{"formula": "Ba4PtSeBr2", "sg": "P2/m", "xc": "r²SCAN+rVV10", "hull distance [meV atom⁻¹]": 37, "cohesive energy [eV/atom]": 4.37, "density of states at the Fermi energy [per eV per atom]": 0.39, "bare Sommerfeld coefficient [mJ/(mol K²)]": 7.36, "ρ_calc [g/cm3]": 5.60, "formation energy with SOC [eV/atom]": -1.766}
{"formula": "Au3Zn", "sg": "I41/acd", "xc": "r²SCAN", "hull distance [meV atom⁻¹]": 0.0, "cohesive energy [eV/atom]": 3.08, "density of states at the Fermi energy [per eV per atom]": 0.20, "bare Sommerfeld coefficient [mJ/(mol K²)]": 1.92, "ρ_calc [g/cm3]": 16.38, "formation energy with SOC [eV/atom]": -0.157}
{"formula": "CrPPt₅", "sg": "#123", "xc": "r²SCAN", "hull distance [meV atom⁻¹]": 0.0, "cohesive energy [eV/atom]": 5.46, "density of states at the Fermi energy [per eV per atom]": 0.69, "bare Sommerfeld coefficient [mJ/(mol K²)]": 11.41, "ρ_calc [g/cm3]": 16.65, "formation energy with SOC [eV/atom]": -0.391}
{"formula": "Sr2Rh2Al", "sg": "C2/c", "xc": "r²SCAN", "hull distance [meV atom⁻¹]": 51, "cohesive energy [eV/atom]": 4.15, "density of states at the Fermi energy [per eV per atom]": 0.39, "bare Sommerfeld coefficient [mJ/(mol K²)]": 4.65, "ρ_calc [g/cm3]": 5.85}
{"formula": "Ag₆MgSn", "sg": "#123", "xc": "r²SCAN", "hull distance [meV atom⁻¹]": 27, "cohesive energy [eV/atom]": 2.81, "density of states at the Fermi energy [per eV per atom]": 0.30, "bare Sommerfeld coefficient [mJ/(mol K²)]": 5.60, "ρ_calc [g/cm3]": 9.06, "formation energy with SOC [eV/atom]": -0.039}
{"formula": "In₃O₂Y₆", "sg": "#139", "xc": "r²SCAN", "hull distance [meV atom⁻¹]": 88, "cohesive energy [eV/atom]": 4.91, "density of states at the Fermi energy [per eV per atom]": 0.41, "bare Sommerfeld coefficient [mJ/(mol K²)]": 10.7, "ρ_calc [g/cm3]": 5.58}
{"formula": "CoFe₂Zr₃", "sg": "#65", "xc": "r²SCAN", "hull distance [meV atom⁻¹]": 78, "cohesive energy [eV/atom]": 5.32, "density of states at the Fermi energy [per eV per atom]": 0.65, "bare Sommerfeld coefficient [mJ/(mol K²)]": 9.12, "ρ_calc [g/cm3]": 7.50}
{"formula": "KSnTl", "sg": "#12", "xc": "r²SCAN", "hull distance [meV atom⁻¹]": 3, "cohesive energy [eV/atom]": 2.31, "density of states at the Fermi energy [per eV per atom]": 0.20, "bare Sommerfeld coefficient [mJ/(mol K²)]": 1.41, "ρ_calc [g/cm3]": 6.03, "formation energy with SOC [eV/atom]": -0.264}
{"formula": "GeMgNi₂", "sg": "#194", "xc": "r²SCAN", "hull distance [meV atom⁻¹]": 57, "cohesive energy [eV/atom]": 4.02, "density of states at the Fermi energy [per eV per atom]": 0.56, "bare Sommerfeld coefficient [mJ/(mol K²)]": 5.32, "ρ_calc [g/cm3]": 6.48}
{"formula": "Hf₂MnPt", "sg": "#123", "xc": "r²SCAN", "hull distance [meV atom⁻¹]": 94, "cohesive energy [eV/atom]": 6.01, "density of states at the Fermi energy [per eV per atom]": 0.45, "bare Sommerfeld coefficient [mJ/(mol K²)]": 4.24, "ρ_calc [g/cm3]": 14.98, "formation energy with SOC [eV/atom]": -0.604}
{"formula": "Al₈BaCu₄", "sg": "#139", "xc": "r²SCAN", "hull distance [meV atom⁻¹]": 61, "cohesive energy [eV/atom]": 3.77, "density of states at the Fermi energy [per eV per atom]": 0.23, "bare Sommerfeld coefficient [mJ/(mol K²)]": 7.0, "ρ_calc [g/cm3]": 4.84}
{"formula": "Ga₃Y₂Zn₅", "sg": "#115", "xc": "r²SCAN", "hull distance [meV atom⁻¹]": 42, "cohesive energy [eV/atom]": 2.87, "density of states at the Fermi energy [per eV per atom]": 0.32, "bare Sommerfeld coefficient [mJ/(mol K²)]": 7.5, "ρ_calc [g/cm3]": 6.62}
{"formula": "CoAgZn6", "sg": "Pmm2", "xc": "r²SCAN", "hull distance [meV atom⁻¹]": 58, "cohesive energy [eV/atom]": 2.06, "density of states at the Fermi energy [per eV per atom]": 0.33, "bare Sommerfeld coefficient [mJ/(mol K²)]": 6.16, "ρ_calc [g/cm3]": 8.40}
{"formula": "BK₂O₈P₂", "sg": "#122", "xc": "r²SCAN", "hull distance [meV atom⁻¹]": 60, "cohesive energy [eV/atom]": 5.20, "density of states at the Fermi energy [per eV per atom]": 0.74, "bare Sommerfeld coefficient [mJ/(mol K²)]": 22.8, "ρ_calc [g/cm3]": 2.43}
{"formula": "Al₂GaTi₉", "sg": "#123", "xc": "r²SCAN", "hull distance [meV atom⁻¹]": 24, "cohesive energy [eV/atom]": 4.64, "density of states at the Fermi energy [per eV per atom]": 0.88, "bare Sommerfeld coefficient [mJ/(mol K²)]": 25.0, "ρ_calc [g/cm3]": 4.67}
{"formula": "AgAl₃Sc₆", "sg": "#11", "xc": "r²SCAN", "hull distance [meV atom⁻¹]": 41, "cohesive energy [eV/atom]": 4.12, "density of states at the Fermi energy [per eV per atom]": 0.63, "bare Sommerfeld coefficient [mJ/(mol K²)]": 15.0, "ρ_calc [g/cm3]": 3.70}
{"formula": "ScTe₄Ti", "sg": "#10", "xc": "r²SCAN+rVV10", "hull distance [meV atom⁻¹]": 53, "cohesive energy [eV/atom]": 4.15, "density of states at the Fermi energy [per eV per atom]": 0.33, "bare Sommerfeld coefficient [mJ/(mol K²)]": 4.68, "ρ_calc [g/cm3]": 5.81, "formation energy with SOC [eV/atom]": -0.968}
{"formula": "MoNi₄Rh", "sg": "#12", "xc": "r²SCAN", "hull distance [meV atom⁻¹]": 86, "cohesive energy [eV/atom]": 4.95, "density of states at the Fermi energy [per eV per atom]": 0.93, "bare Sommerfeld coefficient [mJ/(mol K²)]": 13.14, "ρ_calc [g/cm3]": 10.14}
{"formula": "Mn₅Sb₄", "sg": "#187", "xc": "r²SCAN", "hull distance [meV atom⁻¹]": 102, "cohesive energy [eV/atom]": 3.04, "density of states at the Fermi energy [per eV per atom]": 0.59, "bare Sommerfeld coefficient [mJ/(mol K²)]": 12.51, "ρ_calc [g/cm3]": 6.80, "formation energy with SOC [eV/atom]": -0.109}
{"formula": "MgCuAu6", "sg": "P4/mmm", "xc": "r²SCAN", "hull distance [meV atom⁻¹]": 19, "cohesive energy [eV/atom]": 3.47, "density of states at the Fermi energy [per eV per atom]": 0.30, "bare Sommerfeld coefficient [mJ/(mol K²)]": 5.60, "ρ_calc [g/cm3]": 15.8, "formation energy with SOC [eV/atom]": -0.216}
{"formula": "SrZnSn2", "sg": "P21/m", "xc": "r²SCAN", "hull distance [meV atom⁻¹]": 14, "cohesive energy [eV/atom]": 2.91, "density of states at the Fermi energy [per eV per atom]": 0.23, "bare Sommerfeld coefficient [mJ/(mol K²)]": 2.16, "ρ_calc [g/cm3]": 5.93, "formation energy with SOC [eV/atom]": -0.463}
{"formula": "AuCaSb", "sg": "#194", "xc": "r²SCAN", "hull distance [meV atom⁻¹]": 6, "cohesive energy [eV/atom]": 3.60, "density of states at the Fermi energy [per eV per atom]": 0.04, "bare Sommerfeld coefficient [mJ/(mol K²)]": 0.24, "ρ_calc [g/cm3]": 7.75, "formation energy with SOC [eV/atom]": -0.923}
{"formula": "Ge₂IrRuSr", "sg": "#119", "xc": "r²SCAN", "hull distance [meV atom⁻¹]": 0.0, "cohesive energy [eV/atom]": 5.25, "density of states at the Fermi energy [per eV per atom]": 0.43, "bare Sommerfeld coefficient [mJ/(mol K²)]": 5.05, "ρ_calc [g/cm3]": 9.14, "formation energy with SOC [eV/atom]": -0.649}
{"formula": "Ag₃RhZn₄", "sg": "#123", "xc": "r²SCAN", "hull distance [meV atom⁻¹]": 48, "cohesive energy [eV/atom]": 2.65, "density of states at the Fermi energy [per eV per atom]": 0.25, "bare Sommerfeld coefficient [mJ/(mol K²)]": 4.72, "ρ_calc [g/cm3]": 9.56}